Calculated properties

r2SCANh predicts that hexagonal BaZn15S16 [P63mc] has a unit cell volume of 1317 Å³, a number of formula units Z of 2 and a volume per atom of 20.58 Å³.

r²SCAN predicts that Sc7In [Fm-3m] has a unit cell volume (32 atoms) of 774.7 Å³.